- LiMnBr<sub>4</sub> [No. 10]: r2SCAN+U+rVV10 electric field gradient (EFG) V<sub>zz</sub> at lithium nuclei -0.02 ×10²¹ V/m², electric field gradient (EFG) V<sub>zz</sub> at manganese nuclei 1.35 ×10²¹ V/m², η<sub>Q</sub>(Mn) 0.28, modulus of the manganese nuclear quadrupole coupling e²Qq/h 10.7 MHz, frequency of the uppermost Mn NQR line 3.17 MHz
- La4CoRh [C2/m]: DFT (r2SCAN) electric field gradient (EFG) V<sub>zz</sub> at rhodium nuclei -4.38 ×10²¹ V/m²
- Y<sub>2</sub>HfN<sub>3</sub> [No. 164]: DFT (r2SCAN) electric field gradient (EFG) V<sub>zz</sub> at yttrium nuclei -2.16 ×10²¹ V/m², η<sub>Q</sub>(Y) 0.00, electric field gradient (EFG) V<sub>zz</sub> at hafnium nuclei 5.02 ×10²¹ V/m², η<sub>Q</sub>(Hf) 0.00, modulus of the hafnium nuclear quadrupole coupling e²Qq/h 409 MHz, frequency of the uppermost Hf NQR line 87.7 MHz
- CsRbGa<sub>2</sub>Cl<sub>8</sub> [No. 148]: r2SCAN+rVV10 electric field gradient (EFG) V<sub>zz</sub> at cesium nuclei -5.52 ×10²¹ V/m², η<sub>Q</sub>(Cs) 0.00, modulus of the cesium nuclear quadrupole coupling e²Qq/h 0.457 MHz, frequency of the uppermost Cs NQR line 0.098 MHz, electric field gradient (EFG) V<sub>zz</sub> at rubidium nuclei 0.53 ×10²¹ V/m², η<sub>Q</sub>(Rb) 0.00
- Au<sub>2</sub>SeCl<sub>6</sub> [No. 15]: r2SCAN+rVV10 electric field gradient (EFG) V<sub>zz</sub> at selenium nuclei -8.34 ×10²¹ V/m², η<sub>Q</sub>(Se) 0.47
- Mg<sub>3</sub>Pd<sub>2</sub>Ag<sub>2</sub> [No. 12]: DFT (r2SCAN) electric field gradient (EFG) V<sub>zz</sub> at palladium nuclei -4.01 ×10²¹ V/m², η<sub>Q</sub>(Pd) 0.30, modulus of the palladium nuclear quadrupole coupling e²Qq/h 63.9 MHz, frequency of the uppermost Pd NQR line 18.8 MHz, electric field gradient (EFG) V<sub>zz</sub> at silver nuclei -2.29 ×10²¹ V/m², η<sub>Q</sub>(Ag) 0.38
- Na3NiOs2O9 [P-3m1]: r2SCAN+U electric field gradient (EFG) V<sub>zz</sub> at nickel nuclei -0.24 ×10²¹ V/m², modulus of the nickel nuclear quadrupole coupling e²Qq/h 0.927 MHz, frequency of the uppermost Ni NQR line 0.464 MHz
- Y<sub>2</sub>O<sub>2</sub>(CO<sub>3</sub>) [No. 63]: DFT (r2SCAN) electric field gradient (EFG) V<sub>zz</sub> at yttrium nuclei -3.11 ×10²¹ V/m², η<sub>Q</sub>(Y) 0.56, electric field gradient (EFG) V<sub>zz</sub> at carbon nuclei 2.93 ×10²¹ V/m², η<sub>Q</sub>(C) 0.19
- Pd<sub>2</sub>CuAg<sub>3</sub> [No. 2]: DFT (r2SCAN) electric field gradient (EFG) V<sub>zz</sub> at copper nuclei -1.10 ×10²¹ V/m², η<sub>Q</sub>(Cu) 0.80, modulus of the copper nuclear quadrupole coupling e²Qq/h 5.87 MHz, frequency of the uppermost Cu NQR line 3.23 MHz
- KNa2GdBr6 [#146]: r2SCAN+rVV10 electric field gradient (EFG) V<sub>zz</sub> at potassium nuclei 0.94 ×10²¹ V/m², η<sub>Q</sub>(K) 0.00, modulus of the potassium nuclear quadrupole coupling e²Qq/h 1.37 MHz, frequency of the uppermost K NQR line 0.687 MHz, electric field gradient (EFG) V<sub>zz</sub> at gadolinium nuclei -0.55 ×10²¹ V/m², η<sub>Q</sub>(Gd) 0.00
- orthorhombic Al<sub>2</sub>Mo<sub>3</sub>O<sub>12</sub>: DFT (r2SCAN) electric field gradient (EFG) V<sub>zz</sub> at aluminum nuclei 0.097 ×10²¹ V/m², η<sub>Q</sub>(Al) 0.55, modulus of the aluminum nuclear quadrupole coupling e²Qq/h 0.345 MHz, frequency of the uppermost Al NQR line 0.098 MHz
- Sr<sub>2</sub>AgIn<sub>6</sub> [No. 164]: DFT (r2SCAN) electric field gradient (EFG) V<sub>zz</sub> at indium nuclei 6.77 ×10²¹ V/m², η<sub>Q</sub>(In) 0.90, modulus of the indium nuclear quadrupole coupling e²Qq/h 126 MHz, frequency of the uppermost In NQR line 19.6 MHz
- CaReO<sub>3</sub> [No. 44]: DFT (r2SCAN) electric field gradient (EFG) V<sub>zz</sub> at calcium nuclei 2.28 ×10²¹ V/m², η<sub>Q</sub>(Ca) 0.50, modulus of the calcium nuclear quadrupole coupling e²Qq/h 2.25 MHz, frequency of the uppermost Ca NQR line 0.470 MHz, electric field gradient (EFG) V<sub>zz</sub> at rhenium nuclei 28.8 ×10²¹ V/m², η<sub>Q</sub>(Re) 0.91
- AgCuCl<sub>4</sub> [No. 15]: r2SCAN+U+rVV10 electric field gradient (EFG) V<sub>zz</sub> at silver nuclei -3.82 ×10²¹ V/m², η<sub>Q</sub>(Ag) 0.83, electric field gradient (EFG) V<sub>zz</sub> at copper nuclei -12.5 ×10²¹ V/m², η<sub>Q</sub>(Cu) 0.01, modulus of the copper nuclear quadrupole coupling e²Qq/h 66.7 MHz, frequency of the uppermost Cu NQR line 33.3 MHz
- GaAlBi [No. 2]: DFT (r2SCAN) electric field gradient (EFG) V<sub>zz</sub> at gallium nuclei -6.72 ×10²¹ V/m², η<sub>Q</sub>(Ga) 0.75, modulus of the gallium nuclear quadrupole coupling e²Qq/h 27.8 MHz, frequency of the uppermost Ga NQR line 15.1 MHz, electric field gradient (EFG) V<sub>zz</sub> at aluminum nuclei 1.57 ×10²¹ V/m², η<sub>Q</sub>(Al) 0.87
- RbLaSiTe<sub>4</sub> [No. 11]: r2SCAN+rVV10 electric field gradient (EFG) V<sub>zz</sub> at rubidium nuclei 2.11 ×10²¹ V/m², η<sub>Q</sub>(Rb) 0.42, modulus of the rubidium nuclear quadrupole coupling e²Qq/h 6.81 MHz, frequency of the uppermost Rb NQR line 3.50 MHz, electric field gradient (EFG) V<sub>zz</sub> at lanthanum nuclei -8.34 ×10²¹ V/m², η<sub>Q</sub>(La) 0.75
- Sc<sub>2</sub>IrPd<sub>3</sub>Sn<sub>4</sub> [No. 115]: DFT (r2SCAN) electric field gradient (EFG) V<sub>zz</sub> at scandium nuclei 1.29 ×10²¹ V/m², η<sub>Q</sub>(Sc) 0.25, modulus of the scandium nuclear quadrupole coupling e²Qq/h 6.86 MHz, frequency of the uppermost Sc NQR line 1.46 MHz
- Ho<sub>6</sub>FeBi<sub>2</sub> [No. 189]: r2SCAN+rVV10 electric field gradient (EFG) V<sub>zz</sub> at iron nuclei -0.74 ×10²¹ V/m², η<sub>Q</sub>(Fe) 0.00, electric field gradient (EFG) V<sub>zz</sub> at bismuth nuclei -5.04 ×10²¹ V/m², η<sub>Q</sub>(Bi) 0.00, modulus of the bismuth nuclear quadrupole coupling e²Qq/h 51.4 MHz, frequency of the uppermost Bi NQR line 8.56 MHz
- Cr2Co3Ni3 [Pmmm]: DFT (r2SCAN) electric field gradient (EFG) V<sub>zz</sub> at chromium nuclei -0.27 ×10²¹ V/m², η<sub>Q</sub>(Cr) 0.31, modulus of the chromium nuclear quadrupole coupling e²Qq/h 0.971 MHz, frequency of the uppermost Cr NQR line 0.494 MHz
- Mg<sub>2</sub>TeSe [No. 166]: DFT (r2SCAN) electric field gradient (EFG) V<sub>zz</sub> at selenium nuclei -4.66 ×10²¹ V/m², η<sub>Q</sub>(Se) 0.00
- Sn2TeSe3 [Pmn21]: r2SCAN+rVV10 electric field gradient (EFG) V<sub>zz</sub> at tellurium nuclei 4.62 ×10²¹ V/m², η<sub>Q</sub>(Te) 0.35
- RbSrAs [No. 129]: r2SCAN+rVV10 electric field gradient (EFG) V<sub>zz</sub> at rubidium nuclei -2.36 ×10²¹ V/m², η<sub>Q</sub>(Rb) 0.00, modulus of the rubidium nuclear quadrupole coupling e²Qq/h 7.60 MHz, frequency of the uppermost Rb NQR line 3.80 MHz, electric field gradient (EFG) V<sub>zz</sub> at strontium nuclei 4.08 ×10²¹ V/m², η<sub>Q</sub>(Sr) 0.00
- NdCrOS<sub>2</sub> [No. 12]: DFT (r2SCAN) electric field gradient (EFG) V<sub>zz</sub> at oxygen nuclei 3.61 ×10²¹ V/m², η<sub>Q</sub>(O) 0.15, modulus of the oxygen nuclear quadrupole coupling e²Qq/h 2.23 MHz, frequency of the uppermost O NQR line 0.667 MHz
- Ba<sub>2</sub>(H<sub>2</sub>PO<sub>3</sub>)<sub>2</sub>(C<sub>2</sub>O<sub>4</sub>) [No. 15]: r2SCAN+rVV10 electric field gradient (EFG) V<sub>zz</sub> at barium nuclei 8.97 ×10²¹ V/m², η<sub>Q</sub>(Ba) 0.36, modulus of the barium nuclear quadrupole coupling e²Qq/h 51.2 MHz, frequency of the uppermost Ba NQR line 26.1 MHz, electric field gradient (EFG) V<sub>zz</sub> at carbon nuclei 3.83 ×10²¹ V/m², η<sub>Q</sub>(C) 0.32
- La<sub>5</sub>Zn<sub>2</sub>N<sub>2</sub> [No. 46]: r2SCAN+rVV10 electric field gradient (EFG) V<sub>zz</sub> at zinc nuclei 4.43 ×10²¹ V/m², η<sub>Q</sub>(Zn) 0.56, modulus of the zinc nuclear quadrupole coupling e²Qq/h 13.1 MHz, frequency of the uppermost Zn NQR line 3.72 MHz
- GeOF<sub>2</sub> [No. 52]: r2SCAN+rVV10 electric field gradient (EFG) V<sub>zz</sub> at germanium nuclei -3.82 ×10²¹ V/m², η<sub>Q</sub>(Ge) 0.96, modulus of the germanium nuclear quadrupole coupling e²Qq/h 18.1 MHz, frequency of the uppermost Ge NQR line 2.78 MHz, electric field gradient (EFG) V<sub>zz</sub> at oxygen nuclei 11.9 ×10²¹ V/m², η<sub>Q</sub>(O) 0.87
- IrSe<sub>2</sub>Br<sub>12</sub> [No. 12]: r2SCAN+rVV10 electric field gradient (EFG) V<sub>zz</sub> at selenium nuclei -11.6 ×10²¹ V/m², η<sub>Q</sub>(Se) 0.04
- Cu<sub>4</sub>AgAu<sub>3</sub> [No. 139]: DFT (r2SCAN) electric field gradient (EFG) V<sub>zz</sub> at copper nuclei 0.77 ×10²¹ V/m², η<sub>Q</sub>(Cu) 0.81, modulus of the copper nuclear quadrupole coupling e²Qq/h 4.09 MHz, frequency of the uppermost Cu NQR line 2.26 MHz, electric field gradient (EFG) V<sub>zz</sub> at silver nuclei 3.59 ×10²¹ V/m², η<sub>Q</sub>(Ag) 0.00
- RbYPo<sub>2</sub> [No. 166]: r2SCAN+rVV10 electric field gradient (EFG) V<sub>zz</sub> at polonium nuclei -0.54 ×10²¹ V/m², η<sub>Q</sub>(Po) 0.00
- pyrochlore La<sub>2</sub>Ti<sub>2</sub>O<sub>7</sub> [No. 227]: DFT (r2SCAN) electric field gradient (EFG) V<sub>zz</sub> at lanthanum nuclei -20.7 ×10²¹ V/m², η<sub>Q</sub>(La) 0.00, modulus of the lanthanum nuclear quadrupole coupling e²Qq/h 103 MHz, frequency of the uppermost La NQR line 22.1 MHz, electric field gradient (EFG) V<sub>zz</sub> at titanium nuclei 1.95 ×10²¹ V/m², η<sub>Q</sub>(Ti) 0.00
- AuSbP<sub>2</sub>F<sub>12</sub> [No. 14]: r2SCAN+rVV10 electric field gradient (EFG) V<sub>zz</sub> at antimony nuclei 1.46 ×10²¹ V/m², η<sub>Q</sub>(Sb) 0.90, modulus of the antimony nuclear quadrupole coupling e²Qq/h 19.2 MHz, frequency of the uppermost Sb NQR line 5.15 MHz, electric field gradient (EFG) V<sub>zz</sub> at phosphorus nuclei -12.7 ×10²¹ V/m², η<sub>Q</sub>(P) 0.02
- C<sub>10</sub>H<sub>6</sub>N<sub>2</sub>S<sub>2</sub> [No. 15]: r2SCAN+rVV10 electric field gradient (EFG) V<sub>zz</sub> at nitrogen nuclei -9.81 ×10²¹ V/m², η<sub>Q</sub>(N) 0.34, modulus of the nitrogen nuclear quadrupole coupling e²Qq/h 4.85 MHz, frequency of the uppermost N NQR line 4.05 MHz, electric field gradient (EFG) V<sub>zz</sub> at sulfur nuclei -28.3 ×10²¹ V/m², η<sub>Q</sub>(S) 0.62